* SrPdAgZn [#160]: DFT (r2SCAN) quadrupole coupling size (Zn) 20.8 MHz, highest NQR line (Zn) 6.23 MHz
* In4As3S [I-42m]: r2SCAN+rVV10 quadrupole coupling size (S) 0.556 MHz, highest NQR line (S) 0.278 MHz
* RuSbTe [#31]: DFT (r2SCAN) quadrupole coupling size (Sb) 381 MHz, highest NQR line (Sb) 105 MHz, field gradient Vzz (Te) -11.7 ×10²¹ V/m², field gradient's asymmetry (Te) 0.22
* Sr₂LaPtO₆ [#14]: DFT (r2SCAN) quadrupole coupling size (La) 23.3 MHz, highest NQR line (La) 4.86 MHz
* Sr₂Ir₂Al [#71]: DFT (r2SCAN) quadrupole coupling size (Al) 16.3 MHz, highest NQR line (Al) 4.74 MHz
* C₁₄H₁₆MgN₂O₁₂ [#2]: r2SCAN+rVV10 quadrupole coupling size (Mg) 4.04 MHz, highest NQR line (Mg) 1.18 MHz
* CrMnZn₂ [#6]: DFT (r2SCAN) quadrupole coupling size (Mn) 13.8 MHz, highest NQR line (Mn) 4.07 MHz
* CaNpZrO₆ [#163]: r2SCAN+U quadrupole coupling size (Zr) 33.0 MHz, highest NQR line (Zr) 9.91 MHz, field gradient Vzz (O) 2.43 ×10²¹ V/m², field gradient's asymmetry (O) 0.67, quadrupole coupling size (O) 1.51 MHz, highest NQR line (O) 0.420 MHz
* C₁₃H₁₂ClCuN₉S [#36]: r2SCAN+rVV10 quadrupole coupling size (S) 36.1 MHz, highest NQR line (S) 18.0 MHz, field gradient Vzz (Cl) -4.03 ×10²¹ V/m², field gradient's asymmetry (Cl) 0.34, quadrupole coupling size (Cl) 7.96 MHz, highest NQR line (Cl) 4.06 MHz
* Ba₅BiAs₂ [#140]: r2SCAN+rVV10 quadrupole coupling size (As) 18.6 MHz, highest NQR line (As) 10.7 MHz
* EuAl2As2O7 [R32]: DFT (r2SCAN) quadrupole coupling size (Al) 5.49 MHz, highest NQR line (Al) 1.65 MHz, field gradient Vzz (As) -26.0 ×10²¹ V/m², field gradient's asymmetry (As) 0.00, quadrupole coupling size (As) 196 MHz, highest NQR line (As) 97.9 MHz
* Rb₂La₂PuO₆ [#12]: r2SCAN+U quadrupole coupling size (La) 120 MHz, highest NQR line (La) 25.7 MHz